First-principles data

Within PET-OMat-S (machine-learned potential), Pd3Pt2Ge2Si3 (space group P3m1, #156) is found to have a unit cell volume of 172.1 Å³, a number of formula units Z of 1 and a volume per atom of 17.21 Å³.

RhMoTaTi (space group F-43m, #216) was studied in r2SCAN, where its cell volume V (Z = 4) equals 249.8 Å³.

Within r2SCAN, CsCl-type MoTa is found to have a unit-cell volume (2 atoms) of 33.24 Å³.

Within MACE-MPA-0+D3(BJ) (machine-learned potential), CsPdO6Br (space group P312) is found to have a volume of the conventional unit cell (9 atoms) of 151.0 Å³.

Ti2C (space group Fd-3m) was studied in PET-OMat-S (machine-learned potential), where its unit cell volume equals 644.5 Å³, its number of formula units Z equals 16 and its volume per atom equals 13.43 Å³.

Within PBEsol, ZrMo2N (space group Cmmm, #65) is found to have a cell volume (8 atoms) of 115.0 Å³ and a volume per atom of 14.38 Å³.

tiemannite (HgSe) was studied in r2SCAN+rVV10, where its unit cell volume equals 232.2 Å³, its number of formula units Z equals 4 and its volume per atom equals 29.03 Å³.

MgZnTe2 (space group P3m1) was studied in PBEsol, where its unit cell volume equals 122.4 Å³ and its number of atoms in the cell equals 4.